r2SCAN+rVV10 gives amorphous As31Se52Te17 (remark: a learned potential made the glass) a density of 4.69 g/cm³.
r2SCAN+SOC gives holes in CdSiP2 chalcopyrite a thermoelectric power (TEP) at 900 K with doping of 1e+18 per cubic centimetre of 734 μV/K, a thermoelectric power (TEP) at 900 K with doping of 1e+19 per cubic centimetre of 537 μV/K, a thermoelectric power (TEP) at 900 K with doping of 1e+20 per cubic centimetre of 344 μV/K and a thermoelectric power (TEP) at 900 K with doping of 1e+21 per cubic centimetre of 168 μV/K.
SevenNet-0 (machine-learned potential) predicts that Ga2CO (I-42d) has a lowest optical-branch frequency at the BZ center (negative for an imaginary mode) of 110.8 cm⁻¹.
r2SCAN predicts that langasite-type La3Ga5SnO14 (-3% biaxial strain in the (0001) plane, other dimensions held) has a total energy per atom referenced to zero strain of 24.61 meV/atom and a mean in-plane stress σ∥ (positive = tensile) of -10.04 GPa.
r2SCAN predicts that Y(HCO2)3 (R3m) has a 2p-projected electron count per O site in the occupied bands of 4.7 and an oxygen 2p band centre (filled states only, valence band top at zero) of -3.22 eV.
SevenNet-l3i5 (machine-learned potential) gives K2TaBr6 (Fm-3m) a formation energy from the elements of -1.4 eV per atom.
r2SCAN predicts that Ni11Ge2BTe3 (Amm2) has a density of 7.66 g/cm³, a decomposition energy ΔEd (compound minus competing phases) of 124 meV/atom, a cohesive energy (E_coh) of 4.35 eV per atom and a density of states at the Fermi level of 0.49 per eV per atom.
HSE06+SOC gives holes in Lu(OH)2Cl (P2_1/m) a thermoelectric power (TEP) at 600 K with doping of 1e+18 per cubic centimetre of 698 μV/K, a thermoelectric power (TEP) at 600 K with doping of 1e+19 per cubic centimetre of 500 μV/K, a thermoelectric power (TEP) at 600 K with doping of 1e+20 per cubic centimetre of 306 μV/K and a thermoelectric power (TEP) at 600 K with doping of 1e+21 per cubic centimetre of 141 μV/K.
r2SCAN+rVV10 predicts that Ca2HgUS6 (R3) has an electron effective mass mn* (density of states) of 39 mₑ, a 300 K effective density of conduction-band states NC of 6.2e+21 cm^-3, an energy of the next conduction band above the lowest one of 0.24 eV, an effective mass (holes) of 2.4 mₑ, a hole density-of-states effective mass of 3.3 mₑ and an effective density of states in the valence band at 300 K of 1.5e+20 cm^-3.
r2SCAN gives CuTi4N2S (P-6m2) a η of the EFG at S of 0.00, a magnitude of CQ(S) of 6.11 MHz and a frequency of the uppermost S NQR line of 3.06 MHz.
r2SCAN+U predicts that Ca2CuTcO6 (P21/c) has a net magnetic moment μ of 0.0 μB/atom.
r2SCAN gives the (201) surface of Ti3Cu4Al2 (Cmcm) a surface energy per unit area of 2.1 J/m².
r2SCAN predicts that Sn2GeF6 (P-1) has a vib. free energy (50 K) of 37 meV/atom, a vib. free energy (100 K) of 32 meV/atom, a vib. free energy (200 K) of 12 meV/atom, a vib. free energy (298 K) of -18 meV/atom, a vib. free energy (600 K) of -152 meV/atom and a vib. free energy (1000 K) of -388 meV/atom.
r2SCAN gives HgIn2S4 (Fd-3m) a minimum Hg–S interatomic distance of 2.56 Å and a minimum In–S interatomic distance of 2.63 Å.
HSE06 predicts that Sr2Ca(BO3)2 (R-3m) has a calculated direct gap Eg^dir of 5.22 eV and a calculated energy gap including spin-orbit interaction of 5.22 eV.
PBEsol predicts that RbNiAsF6 (P3) (on the lattice of RbNiSbF6) has a maximum local spin moment of 1.645 μB.
r2SCAN predicts that K2AuTeO6 (C2/m) has a net magnetic moment μ of 0.1 μB/atom.
r2SCAN gives YHf2Ga2 (P4/mbm) a Fermi-level DOS projected onto Y 4d orbitals (per eV per Y atom) of 1.00, a Fermi-level DOS projected onto Hf 5d orbitals (per eV per Hf atom) of 1.03, a Fermi-level DOS projected onto Ga 4s orbitals (per eV per Ga atom) of 0.014 and a Fermi-level DOS projected onto Ga 4p orbitals (per eV per Ga atom) of 0.21.
r2SCAN predicts that SrMgO2(101) (Pnma) has a surface energy per unit area of 1.0 J/m².
PET-OMat-S (machine-learned potential) gives Sc substituting for Ru in B2 RuAl (Pm-3m) (1 in 16) a substitutional energy of 0.2 eV.
r2SCAN predicts that luzonite (Cu3AsS4) has an average on-site harmonic force constant for copper of 69 N/m, an average on-site harmonic force constant for arsenic of 206 N/m and an average on-site harmonic force constant for sulfur of 136 N/m.
r2SCAN gives Al2O3 (Pna2_1) (at 600 K) an intragrain lattice thermal conductivity along a for a grain size of 100 nm of 5.4 W/(m K), a lattice thermal conductivity along the b axis within a single 100 nm grain of 4.2 W/(m K) and a c-axis κph within one 100 nm crystallite of 3.8 W/(m K).
r2SCAN predicts that wurtsalt ZnZrN2 (at 300 K) has a lattice thermal conductivity κL of 8.0 W/(m K), an isotope-pure lattice thermal conductivity (LTC) of 8.2 W/(m K), a polycrystalline lattice thermal conductivity (100 nm grain size) of 5.7 W/(m K), a phononic thermal diffusivity of 3.0 mm²/s, an isochoric heat capacity Cv of 2.64 MJ/(m³ K) and a heat-capacity-weighted relative anharmonic linewidth (% of phonon frequency) of 3.4.
MACE-MPA-0+D3(BJ) (machine-learned potential) gives SrCa5O6 (C2/m) a formation energy from the elements of -3.2 eV per atom.